DFT results

Zn₂Au₅Cu₅ [C2/m] was studied in r2SCAN, where its cell volume V (Z = 2) equals 346.1 Å³.